Simulation summary

## Mo2VSe6 (space group Cm, no. 8)
r2SCAN+D3(BJ) results
volume of the conventional unit cell: 361.3 Å³
number of atoms in the cell: 18

## CsRb2AsO4 (space group I-42m, no. 121)
GGA-PBEsol results
volume of the conventional unit cell (16 atoms): 347.6 Å³

## Hf2VS4Te2 (space group C2/m)
r2SCAN+D3(BJ) results
volume of the conventional unit cell: 448.2 Å³
number of formula units Z: 2
volume per atom: 24.90 Å³

## CaMgAgGe2 (space group I-4m2, no. 119)
r2SCAN meta-GGA results
volume of the conventional unit cell: 208.8 Å³
number of formula units Z: 2

## V3As2 (space group P4/m)
CHGNet 0.3.0 (machine-learned potential) results
volume of the conventional unit cell: 293.3 Å³
number of atoms in the cell: 20

## Li2Nb4O11 (space group R3c, no. 161)
HSE06 hybrid DFT results
volume of the conventional unit cell (hexagonal axes, 102 atoms): 1222 Å³
volume per atom: 11.98 Å³

## InBAsSb (space group R3m, no. 160)
r2SCAN+D3(BJ) results
volume of the conventional unit cell (hexagonal axes): 275.1 Å³
number of atoms in the cell: 12

## Ca2ZrVO6 (space group P4/mmm, no. 123)
GGA-PBEsol results
volume of the conventional unit cell (10 atoms): 123.1 Å³
volume per atom: 12.31 Å³

## Li2MnBr5 (space group Cm, no. 8)
GGA-PBEsol results
volume of the conventional unit cell (16 atoms): 416.8 Å³

## Fe6PtCu (space group P4/mmm, no. 123)
PET-OMat-S (machine-learned potential) results
volume of the conventional unit cell: 98.48 Å³
number of formula units Z: 1

## In4As3P (space group Cm, no. 8)
GGA-PBEsol results
volume of the conventional unit cell: 439.4 Å³
number of formula units Z: 2

## LaPd3Ge (space group Imma, no. 74)
HSE06 hybrid DFT results
volume of the conventional unit cell: 400.7 Å³
number of atoms in the cell: 20

## CaCoS2 (space group Pmmn, no. 59)
PET-OMat-S (machine-learned potential) results
volume of the conventional unit cell: 145.8 Å³
number of atoms in the cell: 8

## Ca3InNiO6 (space group R-3c, no. 167)
PBE+U results
volume of the conventional unit cell (hexagonal axes, Z = 6): 819.1 Å³
volume per atom: 12.41 Å³

## Ti2MoPb (space group Fm-3m, no. 225)
r2SCAN meta-GGA results
volume of the conventional unit cell (Z = 4): 281.3 Å³

## Ag5Fe3In2S10 (space group Pm, no. 6)
r2SCAN meta-GGA results
volume of the conventional unit cell: 445.4 Å³
number of atoms in the cell: 20
volume per atom: 22.27 Å³

## Ba2NiIrO6 (space group P63mc)
r2SCAN+U results
volume of the conventional unit cell (20 atoms): 273.6 Å³

## SnPbZrTiO6 (space group Pmm2)
GGA-PBEsol results
volume of the conventional unit cell: 135.4 Å³
number of formula units Z: 1

## NdMgNi4H4 (space group Pmn2_1, no. 31)
r2SCAN meta-GGA results
volume of the conventional unit cell: 200.8 Å³
number of formula units Z: 2

## Ga3N2As (space group P3m1, no. 156)
GGA-PBEsol results
volume of the conventional unit cell: 88.07 Å³
number of formula units Z: 1
volume per atom: 14.68 Å³

## PtS2 (space group Fd-3m)
GFN1-xTB (tight binding) results
volume of the conventional unit cell: 987.7 Å³
number of formula units Z: 16

## TiNiSi-type LaPtSn
r2SCAN meta-GGA results
volume of the conventional unit cell (Z = 4): 290.0 Å³
volume per atom: 24.17 Å³

## La2InSi (space group P4/mmm, no. 123)
WC results
volume of the conventional unit cell: 108.1 Å³
number of atoms in the cell: 4

## Si2GeO6 (space group C2)
MACE-MPA-0+D3(BJ) (machine-learned potential) results
volume of the conventional unit cell (18 atoms): 233.7 Å³

## SrAu2ThO4 (space group C2/m, no. 12)
HSE06 hybrid DFT results
volume of the conventional unit cell: 307.0 Å³
number of formula units Z: 2

## wurtzite-stannite Cu2CdGeS4
GGA-PBE results
volume of the conventional unit cell: 326.2 Å³
number of formula units Z: 2

## Mg2ZnNiO4 (space group Cmmm, no. 65)
GGA-PBEsol results
remark: not the ground state
volume of the conventional unit cell: 148.9 Å³
number of atoms in the cell: 16

## Cr2MnB2 (space group P4/mbm, no. 127)
MACE-MPA-0 (machine-learned potential) results
remark: not the ground state
volume of the conventional unit cell: 88.25 Å³
number of formula units Z: 2

## HfCo2Si2 (space group P4/nmm, no. 129)
r2SCAN meta-GGA results
volume of the conventional unit cell (10 atoms): 130.8 Å³

## two-layer pseudowollastonite (CaSiO3)
r2SCAN meta-GGA results
volume of the conventional unit cell (60 atoms): 790.8 Å³

## BaTa7O9 (space group P4/mmm, no. 123)
MACE-MPA-0 (machine-learned potential) results
volume of the conventional unit cell: 224.7 Å³
number of atoms in the cell: 17

## Rb2NbClF6 (space group Fmm2, no. 42)
HSE06+D3 results
volume of the conventional unit cell: 899.6 Å³
number of atoms in the cell: 40